## Ca3Ag2Al [P4/mmm]
PET-OMat-S (machine-learned potential) results
unit-cell volume: 154.7 Å³
number of atoms in the cell: 6

## trigonal Nb2C [P-3m1, No. 164]
r2SCAN+D3(BJ)-ATM results
unit-cell volume (Z = 1): 42.04 Å³

## hexagonal Zn2Mo3O8 [P63mc, No. 186]
optB88-vdW results
unit-cell volume: 291.2 Å³
number of formula units Z: 2
volume per atom: 11.20 Å³

## triclinic Y4Mn9O17 [P1, No. 1]
PBE+U results
unit-cell volume (30 atoms): 378.6 Å³

## cubic Ir2ZnGa [Fm-3m, No. 225]
GGA-PBEsol results
unit-cell volume (Z = 4): 216.7 Å³
volume per atom: 13.54 Å³

## ScPdGa [P-6m2]
HSE results
unit-cell volume: 52.29 Å³
number of formula units Z: 1

## Rb4CdP2 [R-3m]
r²SCAN results
unit-cell volume (hexagonal axes, 21 atoms): 852.9 Å³

## tetragonal K2MnCl4Br2 [I4/mmm, No. 139]
PET-OMat-S (machine-learned potential) results
unit-cell volume (18 atoms): 518.0 Å³

## monoclinic Li3LaSbP [P2/m, No. 10]
r²SCAN results
unit-cell volume (12 atoms): 246.4 Å³

## orthorhombic CoPt2Si6 [Immm, No. 71]
MACE-MPA-0 (machine-learned potential) results
unit-cell volume: 274.3 Å³
number of formula units Z: 2

## LaMg4Zn2 [Pnnm]
r²SCAN results
unit-cell volume (Z = 2): 314.4 Å³

## monoclinic Cs2AcBiS4 [P2/m, No. 10]
r2SCAN+rVV10 results
unit-cell volume (8 atoms): 258.7 Å³